Simulation summary

Ta2CoRh (space group P4/mmm, #123)
functional: r2SCAN meta-GGA
electric field gradient V_zz at Ta: 2.80 ×10²¹ V/m²
quadrupole asymmetry parameter for tantalum: 0.00
abs(C_Q) for Ta: 215 MHz
highest pure quadrupole resonance frequency of tantalum: 46.0 MHz
electric field gradient V_zz at Co: -1.17 ×10²¹ V/m²
quadrupole asymmetry parameter for cobalt: 0.00

Ba3Po2Se (space group P-3m1, #164)
functional: r2SCAN+rVV10
electric field gradient V_zz at Po: 4.95 ×10²¹ V/m²
quadrupole asymmetry parameter for polonium: 0.00
electric field gradient V_zz at Se: -2.27 ×10²¹ V/m²
quadrupole asymmetry parameter for selenium: 0.00

luzonite-type In3GaAs4 (space group P-43m)
functional: r2SCAN+rVV10
electric field gradient V_zz at In: 2.91 ×10²¹ V/m²
quadrupole asymmetry parameter for indium: 0.00
abs(C_Q) for In: 54.3 MHz
highest pure quadrupole resonance frequency of indium: 9.04 MHz
electric field gradient V_zz at Ga: 0.00 ×10²¹ V/m²
electric field gradient V_zz at As: 2.73 ×10²¹ V/m²

Pt6Cu2B (space group Fm-3m, #225)
functional: r2SCAN meta-GGA
electric field gradient V_zz at Cu: 0.00 ×10²¹ V/m²
electric field gradient V_zz at B: 0.00 ×10²¹ V/m²